Q: What does PBE give for bcc K (remark: doubtful)?
A: The unit cell volume (2 atoms) is 147.4 Å³ and the volume per atom is 73.72 Å³.

Q: What does MACE-MPA-0 (machine-learned potential) give for ordered Mg0.4Cd0.2Zn0.4O in #160?
A: The unit cell volume (hexagonal axes) is 395.0 Å³ and the number of atoms in the cell is 30.

Q: What does revPBE give for SrAlGeH in P3m1?
A: The unit cell volume is 81.57 Å³ and the number of formula units Z is 1.

Task: estimate the PBE result for ordered Hf0.5Zr0.5O2 in #115.
Answer: unit cell volume (6 atoms) 68.52 Å³ and volume per atom 11.42 Å³

Task: estimate the r²SCAN result for cubic double perovskite Sr2YIrO6.
Answer: unit cell volume (Z = 4) 558.4 Å³

Task: estimate the LDA result for fluorite-type CoSi2 in #225.
Answer: unit cell volume (Z = 4) 147.7 Å³ and volume per atom 12.31 Å³

Q: What does PET-MAD-S 1.6 (machine-learned potential) give for Rb2GeClI2Br in #71?
A: The unit cell volume is 529.4 Å³, the number of atoms in the cell is 14 and the volume per atom is 37.81 Å³.

Q: What does r²SCAN give for ordered In0.25Al0.75Sb in #156?
A: The unit cell volume (8 atoms) is 246.5 Å³.

Task: estimate the PBE+D3(BJ) result for MgZnSnO4 in Pmc21.
Answer: unit cell volume 162.0 Å³ and number of formula units Z 2

Q: What does r2SCAN+rVV10 give for HgTi(AsO4)2 in #12?
A: The unit cell volume (Z = 2) is 333.4 Å³.

Q: What does PET-OMAD-S (machine-learned potential) give for Sc2InN3 in #139?
A: The unit cell volume is 139.6 Å³ and the number of atoms in the cell is 12.

Task: estimate the PET-MAD-S 1.6 (machine-learned potential) result for Ge5Sn in #119.
Answer: unit cell volume (Z = 2) 299.9 Å³ and volume per atom 24.99 Å³